trigonal ordered Si₀.₅Sn₀.₅ (P3m1, No. 156) by hybrid DFT (HSE06) => theoretical minimum vertical band gap 0.918 eV, harmonic mean of the directional hole effective masses 0.134 mₑ
tetragonal indium phosphide (InP) (P4₂/mnm, No. 136) by GW (G₀W₀@r2SCAN) => theoretical minimum vertical band gap 1.491 eV; vs measured: InP (F-43m): band gap 1.35 eV (300 K)